Calculated properties

crystal & symmetry & functional & result \\
\hline
B20 RuGe & P2₁3, no. 198 & GGA-PBEsol & volume of the conventional unit cell 112.6 Å³; number of atoms in the cell 8 \\
hexagonal WVP₂Cl₂ & P6̄m2, no. 187 & rev-vdW-DF2 & volume of the conventional unit cell 100.0 Å³; number of formula units Z 1 \\